Calculations on Hg2CdSeS2 (space group Cmc21) with r2SCAN+rVV10 yield a gap slope with pressure of 27.7 meV/GPa, a calculated gap slope with log volume of -1.63 eV, a calculated least direct gap slope with log volume of -1.63 eV and a hydrostatic bulk modulus of 58.8 GPa. Calculations on ordered Cs<sub>1.5</sub>Rb<sub>0.5</sub>AuP (space group Pm) with r2SCAN+rVV10 yield a gap slope with pressure of -56.7 meV/GPa, a calculated gap slope with log volume of 1.22 eV, a calculated least direct gap slope with log volume of 1.11 eV and a hydrostatic bulk modulus of 21.5 GPa.